Calculated properties

* ScRuRh2B (scandium ruthenium rhodium boride) in P4/mmm: r²SCAN imaginary part of the interband dielectric function at 3 eV 24, imaginary part of the interband dielectric function at 5 eV 10